trigonal As$_2$O$_3$ (arsenic trioxide) (space group P31c, #159); HSE06; lowest ω$_{opt}$(Γ) (< 0 if imaginary): 40.97 cm^-1
In6PAs4Sb (space group P3m1); r²SCAN; lowest ω$_{opt}$(Γ) (< 0 if imaginary): 26.35 cm^-1; Tr(κ$_L$)/3 at room temperature: 13.45 W/(m K); lattice contribution to the thermal conductivity normal to the c axis at room temperature: 15.07 W/(m K); direction-averaged lattice contribution to the thermal conductivity at room temperature with every element isotopically pure: 13.48 W/(m K)
rhombohedral YWN$_3$ (space group R3c, #161), under uniaxial strain of -3% in the [11$\bar{2}$0] direction, other dimensions fixed; PBEsol; lowest ω$_{opt}$(Γ) (< 0 if imaginary): 113.3 cm^-1; orientationally averaged electronic relative permittivity ε$_r$,∞: 13.57; directionally averaged long-wavelength refractive index: 3.683
Ga2GeTe (space group I-42d), at 4 GPa; PET-OMat-S (machine-learned potential); lowest ω$_{opt}$(Γ) (< 0 if imaginary): 42.91 cm^-1